Computed values

Compound & Space group & Case & Method & Remark & Result & expt. \\
\hline
Mn2FeGa & F-43m & -3% biaxial strain in the (001) plane & r2SCAN & doubtful & density of states within about 0.2 eV of the Fermi level 0.960 states/eV per atom; spin polarisation near the Fermi level -35.41 %; energy relative to the unstrained cell 5.419 meV/atom; mean in-plane stress, positive in tension -5.144 GPa & - \\
Be2LiNaAs2 & P-3m1, trigonal & - & PBEsol & - & lowest optical phonon at the zone centre (negative if imaginary) 74.72 cm⁻¹; mean electronic relative permittivity 9.647; long-wavelength refractive index (mean over directions) 3.106 & - \\
Ba2CaTeO6 & Fm-3m & Ca on Te's site & r²SCAN with HSE06 band edges & - & unpaired electrons (charge -1) 1; unpaired electrons (charge -2) 0.00; unpaired electrons (charge -3) 1; unpaired electrons (charge -4) 0.00 & - \\
Dy2VO5 & P21/c & - & r²SCAN+U & - & electron mass (along b) 2.8 m_e; electron mass (at 2° from [101]) 24 m_e; electron mass (at 20° from [10−1]) 29 m_e & - \\
potassium ferricyanide (K3Fe(CN)6), 1M polytype & - & - & r2SCAN & - & Curie Weiss temperature 0.18 K & K3Fe(CN)6 (phase not stated): Curie-Weiss temperature = -57 K \\
Os4SmB4 & P4_2/n, tetragonal & (100) surface plane, top layer B, then B and Os & r2SCAN & - & surface energy 2.53 J/m2 & - \\
Ni3Mo2Si Laves phase & - & - & r2SCAN & - & plasma frequency 2.07 eV; rms Fermi velocity 1.59 ×10⁵ m/s; resistivity times mean free path 20.2 ×10⁻¹⁶ Ω m²; lowest plasma frequency 1.97 eV; highest plasma frequency 2.12 eV; resistivity times mean free path along best axis 19.3 ×10⁻¹⁶ Ω m² & - \\
GaIn3Zn2Mg12 & P-6, hexagonal & (10-10)-plane biaxial strain: +1% & PET-OMat-S (machine-learned potential) & - & volume 21.7 Å³/atom & - \\